Ba$_3$SiS$_5$ (space group I4/mcm), at 300 K by r²SCAN+rVV10 -> κ$_{lat}$ (a axis) 0.91 W/(m·K), b-direction phonon thermal conductivity k$_{ph}$ 0.91 W/(m·K), c-axis lattice thermal conductivity 1.0 W/(m·K)